Calculated properties

compound, space group, system, functional, lowest zone-centre optic mode frequency (negative when imaginary) [cm-1]
RuO4, I-42m, at 6 GPa, HSE06+D3, 152.4
Mg2Ga2Al3, C2/m, -, PET-MAD-S 1.6 (machine-learned potential), 105.8